Calculations on hole self-trapping in filled skutterudite CeFe4P12 with r²SCAN (remark: no self-trapped carrier was found) yield an E_trap of 0.00 eV.
Calculations on hole self-trapping in monoclinic SrBiO3 (C2/c) with r²SCAN (remark: no self-trapped carrier was found) yield an E_trap of 0.00 eV.
Calculations on a self-trapped electron polaron in triclinic Sn2(SO4)3 (P-1) with r2SCAN+rVV10 yield an E_trap of 1.64 eV, a depth of the level below the bottom of the conduction band of 3.39 eV, a distortion energy E_dist of 1.75 eV and an activation energy for hopping of 0.68 eV.
With r²SCAN, we obtain for a self-trapped electron polaron in monoclinic Zn3TeS2 (Cc) (remark: no self-trapped carrier was found) an E_trap of 0.00 eV.
With r2SCAN+rVV10, we obtain for hole self-trapping in stibnite diantimony trisulfide (remark: no self-trapped carrier was found) an E_trap of 0.00 eV.
With r²SCAN, we obtain for hole self-trapping in CaFe2O4-type strontium indium oxide an E_trap of 0.47 eV, a height of the level above the top of the valence band of 1.36 eV and a distortion energy E_dist of 0.89 eV.
With r²SCAN, we obtain for a self-trapped electron in Ca4(CN2)N2 (Pnma) an E_trap of 0.39 eV, a depth of the level below the bottom of the conduction band of 1.86 eV, a distortion energy E_dist of 1.47 eV and an activation energy for hopping of 0.31 eV.
With r²SCAN, we obtain for hole self-trapping in cubic Ni2Sc2O7 (Fd-3m) (remark: no self-trapped carrier was found) an E_trap of 0.00 eV.
Calculations on a self-trapped electron polaron in monoclinic C4H4BrN2NaO3 (C2/c) with r2SCAN+rVV10 yield an E_trap of 0.58 eV, a depth of the level below the bottom of the conduction band of 1.26 eV, a distortion energy E_dist of 0.68 eV and an activation energy for hopping of 0.23 eV.